formula & symmetry & method & ⟨d⟩ from the Pt site to its 12 NNs [angstrom] \\
\hline
Pt2CuAl5 & Pm & r²SCAN & 2.777 \\